Computed values

KGeWO$_{5}$ (space group C2/c, #15) was studied in HSE06, where its calculated E$_{gap}$ equals 1.02 eV.
chalcopyrite-type LiPN$_{2}$ was studied in PBEsol, where its calculated E$_{gap}$ equals 3.63 eV.